First-principles data

| compound | symmetry | case | functional | remark | result |
|---|---|---|---|---|---|
| Li4Sr3SnGeN6 | Cm, #8 | - | BEEF-vdW | - | E_f -0.53 eV atom⁻¹ |
| WOsB4 | P-6m2, #187 | - | r2SCAN | - | modulus of rigidity (G) 246.9 GPa; elastic modulus 595 GPa |
| InSiSe3 | P-31m | In vacancy, in the growth that favours it most | r²SCAN+rVV10 with HSE06 band edges | further charges may be stable | energy of defect formation with the Fermi level at the gap centre 2.88 eV |
| ScCoPO | P4/nmm | - | r2SCAN | - | modulus of rigidity (G) 52 GPa; elastic modulus 137 GPa |
| LiZn2GaAl | I-4m2, #119 | - | r2SCAN | - | V/N 17.3 Å³ per atom |
| CrZrO4 | P1, #1 | - | r²SCAN+U | - | saturation magnetic polarisation Js 0.35 T |
| Ba2MgAs2 | Cmc21, #36 | - | r²SCAN + spin-orbit coupling | The undoped crystal's own electrons and holes change the coefficient by 10 μV/K or more up to 10¹⁸ per cm³ at 900 K, and the second set's often at heavier doping and lower temperature too. Those values hang on the gap, and on giving electrons and holes the same relaxation time. r2SCAN usually makes a gap too narrow. HSE06 gives these bands a gap of 1.40 eV | relaxation-time-normalized electrical conductivity of the undoped crystal parallel to the a axis at 600 K 9.5e-05 ×10¹⁸ per Ω m s; relaxation-time-normalized electrical conductivity of the undoped crystal parallel to the a axis at 900 K 0.0077 ×10¹⁸ per Ω m s; undoped electrical conductivity over relaxation time along the b axis at 600 K 2.3e-05 ×10¹⁸ per Ω m s; undoped electrical conductivity over relaxation time along the b axis at 900 K 0.0017 ×10¹⁸ per Ω m s; undoped electrical conductivity over relaxation time along the c axis at 600 K 3.2e-05 ×10¹⁸ per Ω m s; undoped electrical conductivity over relaxation time along the c axis at 900 K 0.0029 ×10¹⁸ per Ω m s |
| LiAlSe2 | P-4m2 | - | LDA | - | me* 0.19 m_0 |
| RbAt | Fm-3m, #225 | - | r²SCAN+rVV10 | - | energy above hull (E_hull) 0.0 meV/atom; density 4.71 g/cm³; formation energy with SOC -1.401 eV atom⁻¹ |
| τ-Ni23B6 | - | - | r2SCAN | - | 11 component of the elastic stiffness tensor in Voigt notation 357 GPa; 12 component of the elastic stiffness tensor in Voigt notation 180 GPa; 44 component of the elastic stiffness tensor in Voigt notation 103 GPa |
| Ag2RhV2S6 | P-1, #2 | - | HSE06 | - | calculated smallest direct band-gap energy Eg,dir 1.73 eV |
| CuMn2Ti3(PO4)6 | P1, #1 | - | r²SCAN+U | - | magnetic moment 0.25 Bohr magnetons per atom |